NpOsSi (space group Pnma) by r2SCAN meta-GGA → net moment 0.00 μB/formula unit
Fe4Co5 (space group I4/mmm) by r2SCAN meta-GGA → total spin moment 20.6 μB/formula unit
B2 MnNi (space group Pm-3m) by r2SCAN meta-GGA (remark: not the ground state) → total magnetic moment per formula unit 0.07 μB
Ca7Ag24BeF48 (space group Cm) by r2SCAN meta-GGA (remark: the magnetic order is undecided) → total magnetic moment 4.0 μB per formula unit
RbLiNd2Mo4O16 (space group C2/c) by r2SCAN meta-GGA (remark: 4f moments left out) → net moment 0.00 μB/formula unit
LuCo4B4 (space group P4_2/nmc) by r2SCAN meta-GGA → magnetic moment 0.00 μB per formula unit
LiMgFeF6 (space group P312) by r²SCAN+U → magnetic moment 0.00 μB/formula unit
WFeNi2 (space group I-4m2) by r2SCAN meta-GGA → total magnetic moment per formula unit 1.13 μB
EuMg2F6 (space group P4/mmm) by r2SCAN meta-GGA (remark: the magnetic order is undecided) → total spin moment 7.00 μB per formula unit
LaCeO2 (space group R-3m) by r2SCAN meta-GGA → net magnetic moment 0.00 μB/formula unit
NaCo3Ge4 (space group R-3m) by r2SCAN meta-GGA → magnetic moment per formula unit 0.00 μB
Na2LiNpO4 (space group P2/m) by r²SCAN+U → net magnetic moment 2.0 μB per formula unit
Sm3PbC (space group Pm-3m) by r2SCAN meta-GGA (remark: 4f moments left out) → magnetic moment 0.00 μB/formula unit
delafossite CuAlO2 (space group R-3m) by r²SCANh → total magnetic moment 0.00 μB per formula unit
UCu2Si2 (space group P4/nmm) by mBEEF (remark: another spin order may be lower) → net moment 2.38 μB/formula unit
CaHfCl6 (space group P312) by r²SCAN+rVV10 → magnetic moment 0.00 μB per formula unit
MoCo5 (space group Cmmm) by r2SCAN meta-GGA (remark: another spin order may be lower) → net magnetisation per formula unit 6.76 Bohr magnetons
Th3PaC4 (space group I4/mmm) by DFT (PBEsol) → M_tot 0.00 μB per formula unit
Ti3CuAu2 (space group Pmma) by r2SCAN meta-GGA (remark: the magnetic order is undecided) → total magnetic moment per formula unit 0.00 μB
Sr2BeO3 (space group C2/m) by r2SCAN meta-GGA → magnetic moment per formula unit 0.00 μB
AlSiS (space group R-3m) by r²SCAN+rVV10 → net moment 0.00 μB/formula unit
Li3AlF6 (space group R-3c) by r²SCAN+rVV10 → total spin moment per formula unit 0.00 μB
ThB2O5 (space group C2/c) by r2SCAN meta-GGA → net moment per formula unit 0.00 μB
Mg2WFe (space group Cmcm) by r2SCAN meta-GGA → total magnetic moment 0.00 μB per formula unit